At the AMSET without the carriers' screening of phonons (r2SCAN's bands fitted to HSE06's, with spin-orbit coupling) level, CuGaSnTe4 in I-4 (temperature: 600, bands: hse06, carriers: electrons, doping: 19) shows a 1/τ_POP (electrons, pure crystal, 600 K) of 43.0 per ps and a S (AMSET, ne = 10¹⁹ cm⁻³, T = 600 K) of -330 μV K⁻¹.